First-principles data

| Compound | Symmetry | Case | Theory | Surface electron affinity (EA) [eV] |
|---|---|---|---|---|
| 3C-SiC | F-43m | (110) face, 6.2 Å film, hydrogen-capped | HSE06@PBE | 2.33 |